Computed values

r2SCAN + spin-orbit coupling gives CsRb2PtO4 [Immm, no. 71] a magnetic anisotropy constant of 15.9 MJ/m³ and a magnetic anisotropy energy of 17 meV per magnetic atom.

r2SCAN + spin-orbit coupling gives CaCrP2O7 [P-1, no. 2] a magnetic anisotropy constant of 0.50 MJ/m³, a magnetic anisotropy energy of 0.42 meV per magnetic atom, a magnetic anisotropy field of 3.6 T, a magnetic hardness parameter of 2.26, a bound on the energy product of 24 kJ/m³ and a spin magnetisation of 0.35 T.